According to Boltzmann equation in the hybrid HSE06, tetragonal GaAlSb2 (#115) (temperature: 300) has a direction-averaged lattice thermal conductivity κ_lat at room temperature from the HSE06 phonon BTE of 45.84 W/(m K), a phonon thermal conductivity κ_ph in the direction where it is lowest, from the Boltzmann equation with HSE06 at room temperature of 42.83 W/(m K), a κ_ph anisotropy ratio (max/min, 300 K, HSE06-BTE) of 1.11, an average phonon linewidth-to-frequency ratio at room temperature from the Boltzmann transport equation with HSE06 of 0.40 % and a relative coherence contribution to the lattice thermal conductivity at room temperature (BTE, HSE06) of 0.06 %.
At the Boltzmann equation in the hybrid HSE06 level, orthorhombic YMoB4 (#55) (temperature: 300) shows a direction-averaged lattice thermal conductivity κ_lat at room temperature from the HSE06 phonon BTE of 49.35 W/(m K), a phonon thermal conductivity κ_ph in the direction where it is lowest, from the Boltzmann equation with HSE06 at room temperature of 44.71 W/(m K), a κ_ph anisotropy ratio (max/min, 300 K, HSE06-BTE) of 1.22, an average phonon linewidth-to-frequency ratio at room temperature from the Boltzmann transport equation with HSE06 of 0.36 % and a relative coherence contribution to the lattice thermal conductivity at room temperature (BTE, HSE06) of 0.57 %.
According to Boltzmann equation in the hybrid HSE06, trigonal SrMg2Bi2 (#164) (temperature: 300) has a direction-averaged lattice thermal conductivity κ_lat at room temperature from the HSE06 phonon BTE of 4.65 W/(m K), a phonon thermal conductivity κ_ph in the direction where it is lowest, from the Boltzmann equation with HSE06 at room temperature of 4.51 W/(m K), a κ_ph anisotropy ratio (max/min, 300 K, HSE06-BTE) of 1.05, an average phonon linewidth-to-frequency ratio at room temperature from the Boltzmann transport equation with HSE06 of 1.04 % and a relative coherence contribution to the lattice thermal conductivity at room temperature (BTE, HSE06) of 1.00 %.